First-principles data

compound & symmetry & functional & vibrational Helmholtz free energy at 50 K [meV atom⁻¹] & vibrational Helmholtz free energy at 100 K [meV atom⁻¹] & vibrational Helmholtz free energy at 200 K [meV atom⁻¹] & vibrational Helmholtz free energy at 298 K [meV atom⁻¹] & vibrational Helmholtz free energy at 600 K [meV atom⁻¹] & vibrational Helmholtz free energy at 1000 K [meV atom⁻¹] \\
\hline
ZrRuI6 & P31m & r²SCAN+rVV10 & 18 & 10 & -21 & -63 & -237 & -528 \\
CuNb2O6 & P-1 & DFT-r2SCAN & 70 & 69 & 60 & 44 & -40 & -207 \\
Ag2HgSnTe2Se2 & C2 & r²SCAN+rVV10 & 17 & 7 & -27 & -72 & -254 & -557 \\
In1 O8 P2 Y1 & I-4m2, No. 119 & DFT-r2SCAN & 89 & 88 & 80 & 67 & -7 & -156 \\